Simulation summary

Compound, Symmetry, Functional, "Theoretical band gap by G0W0, before the exciton [eV]"
Ba3Al2N4, Pnna, "G0W0 from r2SCAN, before the exciton", 2.80
orthorhombic tin monosulfide, #62, "G0W0 from r2SCAN, before the exciton", 1.37
Y2P4O13, C2221, "G0W0 from r2SCAN, before the exciton", 9.06